{"compound": "LiPuO2(AsO4)", "space_group": "P-1", "method": "r2SCAN meta-GGA", "nearest-neighbour bond length d(As–O) [angstrom]": 1.67, "nearest-neighbour bond length d(Pu–O) [angstrom]": 1.75, "nearest-neighbour bond length d(Li–O) [angstrom]": 2.00}
{"compound": "intermetallic Sc2RhAl3", "space_group": "R-3m", "method": "r2SCAN meta-GGA", "nearest-neighbour bond length d(Rh–Al) [angstrom]": 2.61, "nearest-neighbour bond length d(Sc–Al) [angstrom]": 3.03}
{"compound": "BaTi4(PO4)6", "space_group": "R-3", "method": "r2SCAN meta-GGA", "nearest-neighbour bond length d(P–O) [angstrom]": 1.53, "nearest-neighbour bond length d(Ti–O) [angstrom]": 1.88, "nearest-neighbour bond length d(Ba–O) [angstrom]": 2.70}
{"compound": "Au8Ge2Bi", "space_group": "C2/m", "method": "r2SCAN meta-GGA", "nearest-neighbour bond length d(Au–Ge) [angstrom]": 2.52, "dNN(Au–Au) [angstrom]": 2.71, "nearest-neighbour bond length d(Au–Bi) [angstrom]": 3.07}
{"compound": "KGaUBr6 (potassium gallium uranium bromide)", "space_group": "P-31c", "method": "r2SCAN+U", "nearest-neighbour bond length d(U–Br) [angstrom]": 2.80, "nearest-neighbour bond length d(Ga–Br) [angstrom]": 3.09, "nearest-neighbour bond length d(K–Br) [angstrom]": 3.32}
{"compound": "CoP3O9", "space_group": "P-1", "method": "r2SCAN+U", "nearest-neighbour bond length d(P–O) [angstrom]": 1.46, "nearest-neighbour bond length d(Co–O) [angstrom]": 1.86}
{"compound": "SrEuVO2Br2", "space_group": "I4mm", "method": "r2SCAN+U", "nearest-neighbour bond length d(V–O) [angstrom]": 2.08, "nearest-neighbour bond length d(Eu–O) [angstrom]": 2.60, "nearest-neighbour bond length d(Sr–O) [angstrom]": 2.62, "nearest-neighbour bond length d(V–Br) [angstrom]": 2.77}
{"compound": "intermetallic Ba2Mg3In4Al", "space_group": "P-4m2", "method": "r2SCAN meta-GGA", "nearest-neighbour bond length d(Mg–In) [angstrom]": 2.89, "nearest-neighbour bond length d(In–Al) [angstrom]": 2.90, "nearest-neighbour bond length d(Ba–In) [angstrom]": 3.66}